DFT results

K2Cd2OSe2 [C2/m], +3% biaxial strain in the (010) plane | evGW@r2SCAN | calculated band gap: 2.7 eV
triclinic Al₉CrO₁₂(BO₃)₂ [P1, No. 1] | r2SCAN+U and HSE06 (remark: signs depend on the cell's orientation) | piezoelectric stress coefficient (e11): 0.02 C/m² | piezoelectric stress coefficient (e12): -0.01 C/m² | piezoelectric stress coefficient (e13): 0.01 C/m² | piezoelectric stress coefficient (e14): -0.01 C/m² | piezoelectric stress coefficient (e15): 0.01 C/m² | piezoelectric stress coefficient (e16): 0.03 C/m²
tetragonal CaPtCuSi₂ (calcium platinum copper silicide) [I4̄m2, No. 119] | DFT-r2SCAN | lowest optical phonon at the zone centre (negative if imaginary): 95.90 cm⁻¹
MgFe2PdO6 [R3], at 600 K | r2SCAN+U | frequency below which heat is carried (50%): 81 cm-1 | frequency below which heat is carried (90%): 172 cm-1
monoclinic intermetallic Cu₅In [C2/m, No. 12], -3% biaxial strain in the (001) plane | DFT-PBEsol (remark: doubtful: two programs disagree under PBEsol) | energy relative to the unstrained cell: 20.38 meV/atom
NiAl2S4 [P4122], at 300 K | DFT-r2SCAN | lattice thermal conductivity (a): 13 W/(m K) | lattice thermal conductivity (b): 13 W/(m K) | lattice thermal conductivity (c): 13 W/(m K)
orthorhombic Ba₂OSe [Pmn2₁, No. 31], O vacancy | DFT-HSE06 (remark: further charges may be stable) | transition level above valence band (+2/+1): 1.31 eV | transition level below conduction band (+2/+1): 1.59 eV | transition level above valence band (+1/0): 2.39 eV | transition level below conduction band (+1/0): 0.51 eV
rhombohedral RaB₂H₆ [R3m, No. 160] | r2SCAN+rVV10 | energy of formation: -0.4 eV per atom
orthorhombic RbIn₂CrF₆ (rubidium indium chromium fluoride) [Pnnm, No. 58] | r2SCAN+U | energy of formation: -2.6 eV per atom
CsAgCl2 [Cmcm], electrons | HSE06+SOC | Seebeck coefficient at 300 K (doping 1e+18 per cm³): -374 μV/K | Seebeck coefficient at 300 K (doping 1e+19 per cm³): -187 μV/K | Seebeck coefficient at 300 K (doping 1e+20 per cm³): -55 μV/K
BaEuIrZn6 [P3m1] | DFT-r2SCAN | calculated band gap: 0.0 eV
tetragonal intermetallic Hf₂Pd₂Sn [P4/mbm, No. 127] | DFT-r2SCAN | states at the Fermi level per eV per atom of its element (Hf 5d): 0.62 | states at the Fermi level per eV per atom of its element (Pd 4d): 0.14 | states at the Fermi level per eV per atom of its element (Sn 5s): 0.025 | states at the Fermi level per eV per atom of its element (Sn 5p): 0.19
orthorhombic LiPaTiSe₄ (lithium protactinium titanium selenide) [Imma, No. 74] | r2SCAN+rVV10 | magnetisation: 0.14 T | spin polarisation at Fermi level: 100 %
NaP15 [P-1], (001) surface, ending in P over 2 P, 2 P, P and P, from the bulk band edges | r2SCAN+rVV10 | surface ionization energy: 5.6 eV
tetragonal intermetallic Ca₂Au₁₀AlGa [P4̄m2, No. 115] | SCAN+rVV10 | density of states within about 0.4 eV of the Fermi level: 0.324 states/eV per atom
amorphous germanium-tellurium-selenium (18 at.% Ge, 12 at.% Te and 70 at.% Se) | r2SCAN+rVV10 (remark: a learned potential made the glass; its conductivities tend to be high) | Cahill-Pohl minimum thermal conductivity at 300 K: 0.24 W/(m K) | Cahill-Pohl minimum thermal conductivity at high temperature: 0.25 W/(m K) | longitudinal speed of sound: 2.10 km/s | transverse speed of sound: 1.15 km/s
orthorhombic CsCu₂Br₃ (cesium copper bromide) [Cmcm, No. 63], mobile electrons | HSE06+SOC | highest power factor over relaxation time (300 K): 2.3 ×10¹⁰ W/(m K² s) | highest power factor over relaxation time (600 K): 6.4 ×10¹⁰ W/(m K² s) | highest power factor over relaxation time (900 K): 11 ×10¹⁰ W/(m K² s)
orthorhombic KBa₂BiO₅ (potassium barium bismuth oxide) [Immm, No. 71] | DFT-r2SCAN | hole mass (along b): 2.1 m_e | hole mass (along c): 5.2 m_e | hole mass (along a): 8.2 m_e
RbCr4O8 [I4/m] | r2SCAN+U | wavelength (dip in reflectance): 650 nm | reflectance (dip in reflectance): 6 %
cubic intermetallic V₂Rh [Fd3̄m, No. 227], on the lattice of Fe2Rh | DFT-r2SCAN | lowest optical phonon at the zone centre (negative if imaginary): 138.8 cm⁻¹
tetragonal YbHf₂H₇ (ytterbium hafnium hydride) [I4mm, No. 107] | DFT-r2SCAN | mean interband ε2 from 800 to 2500 nm: 28
tetragonal intermetallic V₅Ru₄Ir [P4/mmm, No. 123] | DFT-r2SCAN | permittivity at 633 nm (ε1): 8.8 | permittivity at 633 nm (ε2): 37
ThIrAl [P31m], Ru substituting for Ir (next to 3 Al and 6 Th), 1 in 9 | r2SCAN+rVV10 | density of states within about 0.4 eV of the Fermi level: 0.586 states/eV per atom
RbKTl2Br4 [P2/m] | r2SCAN+rVV10 | electrons per atom (filled shells, Tl 6p): 0.8 | electrons per atom (filled shells, Br 4p): 5.6 | band centre from the valence band top (filled shells, Br 4p): -1.33 eV
triclinic Tm₄B₃C₄ [P1̄, No. 2] | DFT-r2SCAN | reflectance (450 nm): 29 % | reflectance (550 nm): 30 % | reflectance (633 nm): 31 % | reflectance (650 nm): 31 %
monoclinic C₉H₁₈N₄O₅ [P2₁, No. 4] | r2SCAN+rVV10 shifted to the HSE06 gap | refractive index at long wavelengths: 1.63 | electronic permittivity: 2.66 | refractive index at 589 nm: 1.65 | birefringence at long wavelengths: 0.082 | birefringence at 589 nm: 0.090 | Abbe number: 44
WHCl6 [P-1] | r2SCAN+U+rVV10 | distance to the next valence band of its spin: 0.66 eV
monoclinic intermetallic Ti₂V₂Ga [C2/m, No. 12] | DFT-r2SCAN (remark: With all its spins parallel, the crystal lies 54 meV per spin above this order in r2SCAN, which is far less than in the model. So its spins don't follow the model, and none of these values can be relied on) | mean spins with what they induce (V): 0.77 μB
monoclinic intermetallic Ba₇Pd₅ [C2/m, No. 12] | DFT-r2SCAN | mean Bader charge (Ba): 1.08 e | mean Bader charge (Pd): -1.52 e
orthorhombic BaBr₂·H₂O [Pnma, No. 62] | DFT-r2SCAN | mean electron mass: 0.36 electron masses
orthorhombic Tb₂SnS₅ (terbium tin sulfide) [Pbam, No. 55], at 600 K | DFT-r2SCAN | median free path (heat carriers): 13 nm | median speed (heat carriers): 2.4 km/s | median lifetime (heat carriers): 5.4 ps
orthorhombic intermetallic Y₂IrPdGa₄ [Amm2, No. 38] | DFT-r2SCAN | elastic constant (C44): 36.8 GPa | elastic constant (C55): 59.4 GPa | elastic constant (C66): 81.7 GPa